[PBE+D3] half-Heusler CdLiP (F-43m, #216): conventional cell volume (Z = 4) = 217.8 Å³
[PET-OMat-S (machine-learned potential)] monoclinic Ga₃InP₂Sb₂ (Pm, #6): conventional cell volume = 212.4 Å³, number of formula units Z = 1, volume per atom = 26.56 Å³
[r2SCAN+U] monoclinic HfFeNiO₅ (P2₁/c, #14): conventional cell volume = 661.8 Å³, number of formula units Z = 8
[GGA-PBEsol] trigonal VNbZr₂N₄ (P3m1, #156): conventional cell volume = 84.69 Å³, number of formula units Z = 1, volume per atom = 10.59 Å³
[r²SCAN] rhombohedral Zr₂MgN (R-3m, #166): conventional cell volume (hexagonal axes) = 216.6 Å³, number of atoms in the cell = 12, volume per atom = 18.05 Å³
[GGA-PBEsol] trigonal Mo₄W₂Ta₃ (P-3m1, #164): conventional cell volume (9 atoms) = 144.5 Å³
[r²SCAN] tetragonal Sn₄Rh (I4₁/acd, #142): conventional cell volume = 930.8 Å³, number of formula units Z = 8
[PBE+D3(BJ)] γ-InSe: conventional cell volume (hexagonal axes) = 351.9 Å³, number of atoms in the cell = 12, volume per atom = 29.32 Å³
[GGA-PBEsol] tetragonal NbZr₂TaO₈ (P-4m2, #115): conventional cell volume = 128.1 Å³, number of formula units Z = 1
[r²SCAN] CaCeAg4 (Imm2): conventional cell volume (Z = 2) = 282.1 Å³, volume per atom = 23.51 Å³
[LDA] tetragonal Ta₂Ba₂Se₂OF₂ (I4/mmm, #139): conventional cell volume = 330.6 Å³, number of formula units Z = 2, volume per atom = 18.37 Å³
[r²SCAN] hexagonal FeGe (remark: doubtful): conventional cell volume (6 atoms) = 88.73 Å³, volume per atom = 14.79 Å³
[SevenNet-0+D3(BJ) (machine-learned potential)] monoclinic Ca₂Cs₂H₂Cl₃F (C2/m, #12): conventional cell volume (Z = 2) = 508.3 Å³, volume per atom = 25.42 Å³
[GGA-PBEsol] monoclinic AlGaAg₂O₄ (C2/m, #12): conventional cell volume (16 atoms) = 173.6 Å³, volume per atom = 10.85 Å³
[r²SCAN] orthorhombic Ga₃Y₃Ge (Imm2, #44): conventional cell volume (14 atoms) = 313.9 Å³
[GGA-PBE] rhombohedral LaGaO3 (R-3c): conventional cell volume (hexagonal axes) = 365.7 Å³, number of atoms in the cell = 30